r²SCAN run on Ga9Pt2Ba3 in Immm, orthorhombic finished: energy width ΔE of the hyperbolic window = 0.00 eV, mean imaginary part of the interband dielectric function from 800 to 2500 nm = 32
r²SCAN run on Al5Pd3Mg2 in Cmc2_1, orthorhombic finished: energy width ΔE of the hyperbolic window = 0.00 eV, mean imaginary part of the interband dielectric function from 800 to 2500 nm = 52
r²SCAN run on Sn2MgY in P4/mmm, tetragonal finished: energy width ΔE of the hyperbolic window = 0.00 eV, mean imaginary part of the interband dielectric function from 800 to 2500 nm = 38
r²SCAN run on Ga3InAu4Y2 in P-4m2, tetragonal finished: energy width ΔE of the hyperbolic window = 0.00 eV, mean imaginary part of the interband dielectric function from 800 to 2500 nm = 27
r²SCAN run on Al11PtCa in C2/m, monoclinic finished: energy width ΔE of the hyperbolic window = 0.00 eV, mean imaginary part of the interband dielectric function from 800 to 2500 nm = 82
r²SCAN run on NbW2Mo8 in C2/m finished: energy width ΔE of the hyperbolic window = 0.00 eV, mean imaginary part of the interband dielectric function from 800 to 2500 nm = 25
r²SCAN run on V4GeC2P in P-6m2 finished: energy width ΔE of the hyperbolic window = 0.00 eV, mean imaginary part of the interband dielectric function from 800 to 2500 nm = 35
r²SCAN run on Pd2Bi2Te in Cmc21 finished: energy width ΔE of the hyperbolic window = 0.00 eV, mean imaginary part of the interband dielectric function from 800 to 2500 nm = 61
r²SCAN run on Ga4In3Ba2Ge in P-4m2, tetragonal finished: energy width ΔE of the hyperbolic window = 0.00 eV, mean imaginary part of the interband dielectric function from 800 to 2500 nm = 30
r2SCAN+rVV10 run on SnInZnSe4 in Imma, orthorhombic finished: energy width ΔE of the hyperbolic window = 0.09 eV, mean imaginary part of the interband dielectric function from 800 to 2500 nm = 0.99
r²SCAN run on GaZn11Ca in C2/m, monoclinic finished: energy width ΔE of the hyperbolic window = 0.00 eV, mean imaginary part of the interband dielectric function from 800 to 2500 nm = 71
r²SCAN run on Al5Ga2Ca2 in P4/mmm, tetragonal finished: energy width ΔE of the hyperbolic window = 0.00 eV, mean imaginary part of the interband dielectric function from 800 to 2500 nm = 32
r²SCAN run on Zn4Cu3Pd in P4/mmm, tetragonal finished: energy width ΔE of the hyperbolic window = 0.00 eV, mean imaginary part of the interband dielectric function from 800 to 2500 nm = 14
r2SCAN+rVV10 run on AlLa3Se2 in Immm, orthorhombic finished: energy width ΔE of the hyperbolic window = 0.00 eV, mean imaginary part of the interband dielectric function from 800 to 2500 nm = 24
r²SCAN run on Ni7TiSb2As2 in I4/mmm, tetragonal finished: energy width ΔE of the hyperbolic window = 0.00 eV, mean imaginary part of the interband dielectric function from 800 to 2500 nm = 49
r²SCAN run on Au5Ba6Sb in Immm, orthorhombic finished: energy width ΔE of the hyperbolic window = 0.00 eV, mean imaginary part of the interband dielectric function from 800 to 2500 nm = 18
r²SCAN run on Sn4CuRh2 in R-3m, rhombohedral finished: energy width ΔE of the hyperbolic window = 0.00 eV, mean imaginary part of the interband dielectric function from 800 to 2500 nm = 29
r²SCAN run on Sn5In6Mg in Cmmm, orthorhombic finished: energy width ΔE of the hyperbolic window = 0.00 eV, mean imaginary part of the interband dielectric function from 800 to 2500 nm = 81
r²SCAN run on In3Pd2Y2 in C2/m, monoclinic finished: energy width ΔE of the hyperbolic window = 0.00 eV, mean imaginary part of the interband dielectric function from 800 to 2500 nm = 40
r²SCAN run on In2Cu4Sr in I4/mcm, tetragonal finished: energy width ΔE of the hyperbolic window = 0.00 eV, mean imaginary part of the interband dielectric function from 800 to 2500 nm = 34
r²SCAN run on RhAl5 in Pmma finished: energy width ΔE of the hyperbolic window = 0.00 eV, mean imaginary part of the interband dielectric function from 800 to 2500 nm = 48
r²SCAN run on Zn9Cu2Zr in P6/mmm, hexagonal finished: energy width ΔE of the hyperbolic window = 0.00 eV, mean imaginary part of the interband dielectric function from 800 to 2500 nm = 43
r2SCAN+rVV10 run on BiGe4Te5 in Immm, orthorhombic finished: energy width ΔE of the hyperbolic window = 0.00 eV, mean imaginary part of the interband dielectric function from 800 to 2500 nm = 71
r²SCAN run on SnLa2 in Pnma, orthorhombic finished: energy width ΔE of the hyperbolic window = 0.00 eV, mean imaginary part of the interband dielectric function from 800 to 2500 nm = 34
r²SCAN run on ZnCuIrMg in Pmmm, orthorhombic finished: energy width ΔE of the hyperbolic window = 0.00 eV, mean imaginary part of the interband dielectric function from 800 to 2500 nm = 32
r²SCAN run on InGa12Al6 in R-3m finished: energy width ΔE of the hyperbolic window = 0.00 eV, mean imaginary part of the interband dielectric function from 800 to 2500 nm = 134
r²SCAN run on PtBiTeO6 in P-31c, trigonal finished: energy width ΔE of the hyperbolic window = 0.00 eV, mean imaginary part of the interband dielectric function from 800 to 2500 nm = 7.5
r²SCAN run on Ga2Au5Ca2 in P4/mmm, tetragonal finished: energy width ΔE of the hyperbolic window = 0.00 eV, mean imaginary part of the interband dielectric function from 800 to 2500 nm = 42
r²SCAN run on Al3CrZr2 in P6_3/mmc, hexagonal finished: energy width ΔE of the hyperbolic window = 0.00 eV, mean imaginary part of the interband dielectric function from 800 to 2500 nm = 29
r²SCAN run on Sr2Ni3PdSn4 in P-4m2 finished: energy width ΔE of the hyperbolic window = 0.00 eV, mean imaginary part of the interband dielectric function from 800 to 2500 nm = 38
r²SCAN run on Hf6PdSb2 in P-62m finished: energy width ΔE of the hyperbolic window = 0.04 eV, mean imaginary part of the interband dielectric function from 800 to 2500 nm = 29
r2SCAN+rVV10 run on CuBaSb3 in Cmcm, orthorhombic finished: energy width ΔE of the hyperbolic window = 0.83 eV, mean imaginary part of the interband dielectric function from 800 to 2500 nm = 23